DFT results

At the r2SCAN level, BaLu2O3 (space group P-3m1) shows a volume of the unit cell (Z = 1) of 92.68 Å³ and a volume per atom of 15.45 Å³.
According to r2SCAN, Ni2CuGe4 (space group R-3m) has a volume of the unit cell (hexagonal axes, Z = 3) of 310.2 Å³.
At the PBE+D3(BJ) level, GaAl2As3 (space group I-4m2) shows a volume of the unit cell of 274.0 Å³ and a number of formula units Z of 2.
According to MACE-MPA-0 (machine-learned potential), Y2Si3N4O3 (space group P-421m) has a volume of the unit cell of 287.9 Å³ and a number of atoms in the cell of 24.
According to MACE-MPA-0 (machine-learned potential), VSn2 (space group P6422) has a volume of the unit cell of 179.5 Å³, a number of atoms in the cell of 9 and a volume per atom of 19.94 Å³.
At the PBE level, Na2In2GeS6 (space group Cc) shows a volume of the unit cell (Z = 4) of 1173 Å³ and a volume per atom of 26.67 Å³.
At the PBEsol level, Cs4CdZnGe2 (space group C2/m) shows a volume of the unit cell of 611.1 Å³, a number of formula units Z of 2 and a volume per atom of 38.20 Å³.
At the r²SCAN+rVV10 level, CaCdSe2 (space group R-3m) shows a volume of the unit cell (hexagonal axes) of 290.6 Å³, a number of formula units Z of 3 and a volume per atom of 24.22 Å³.
According to PBEsol, hexagonal K3Bi (space group P63/mmc) has a volume of the unit cell of 353.0 Å³, a number of formula units Z of 2 and a volume per atom of 44.12 Å³.
According to r2SCAN, LiAg7(P2O7)4 (space group C2) has a volume of the unit cell of 1094 Å³ and a number of formula units Z of 2.
At the PET-MAD-S 1.6 (machine-learned potential) level, HgMoIr2 (space group P4/mmm) shows a volume of the unit cell (4 atoms) of 63.30 Å³ and a volume per atom of 15.83 Å³.
At the PBEsol level, ZrSiC2 (space group Cm) shows a volume of the unit cell of 420.7 Å³, a number of atoms in the cell of 32 and a volume per atom of 13.15 Å³.
According to vdW-DF-cx, Pt5TlPb (space group P4/mmm) has a volume of the unit cell of 129.6 Å³ and a number of atoms in the cell of 7.
At the r2SCAN level, CsCu2PaSe4 (space group C2/m) shows a volume of the unit cell of 459.5 Å³ and a number of formula units Z of 2.
At the r²SCAN+U level, NaCaMnO4 (space group Cmcm) shows a volume of the unit cell (28 atoms) of 380.5 Å³.
According to PBEsol, Y3CuAg2Mg3 (space group P-62m) has a volume of the unit cell (9 atoms) of 198.4 Å³ and a volume per atom of 22.05 Å³.
According to r²SCAN+rVV10, RaCdSiS4 (space group Ama2) has a volume of the unit cell (Z = 4) of 753.8 Å³.
According to HSE06+D3, NdSb3Te6 (space group P21/m) has a volume of the unit cell of 626.8 Å³, a number of formula units Z of 2 and a volume per atom of 31.34 Å³.
At the HSE06 level, KRbAsOF5 (space group Imm2) shows a volume of the unit cell of 310.5 Å³, a number of formula units Z of 2 and a volume per atom of 17.25 Å³.
At the r2SCAN level, Au3Ag4In5 (space group Cm) shows a volume of the unit cell of 488.5 Å³ and a number of formula units Z of 2.
According to r²SCAN+SOC, ordered Cd0.8Hg0.2S0.2Te0.8 (space group R3m) has a volume of the unit cell (hexagonal axes, 30 atoms) of 993.8 Å³.
At the r²SCAN+rVV10 level, MgNi8Zn11Ge4 (space group Cm) shows a volume of the unit cell of 625.0 Å³, a number of formula units Z of 2 and a volume per atom of 13.02 Å³.
At the PBEsol level, Ni6IrCo (space group P4/mmm) shows a volume of the unit cell (8 atoms) of 87.60 Å³.
According to PET-OMAD-S (machine-learned potential), Mg2PbCl6 (space group P-31m) has a volume of the unit cell (9 atoms) of 222.4 Å³.
At the PBEsol level, NaO (space group P-62m) shows a volume of the unit cell (12 atoms) of 147.9 Å³.
According to r2SCAN, Cr3C2N (space group P-62m) has a volume of the unit cell of 48.36 Å³ and a number of formula units Z of 1.
At the vdW-DF3-opt2 level, Tm2S3 (space group Ia-3) shows a volume of the unit cell of 1923 Å³, a number of formula units Z of 16 and a volume per atom of 24.04 Å³.
At the PBEsol level, L12 Pt3Ga (space group Pm-3m) shows a volume of the unit cell of 58.83 Å³, a number of atoms in the cell of 4 and a volume per atom of 14.71 Å³.
According to r²SCANh, In32O47S (space group C2) has a volume of the unit cell (160 atoms) of 2046 Å³.
According to PET-OMAD-S (machine-learned potential), SrAg2Ga3 (space group P6/mmm) has a volume of the unit cell (6 atoms) of 117.4 Å³.
According to r2SCAN, HgZnTe2 (space group Cm) has a volume of the unit cell (16 atoms) of 508.7 Å³ and a volume per atom of 31.80 Å³.
At the r2SCAN level, Ta2Cr3Os (space group P63/mmc) shows a volume of the unit cell (Z = 2) of 170.8 Å³.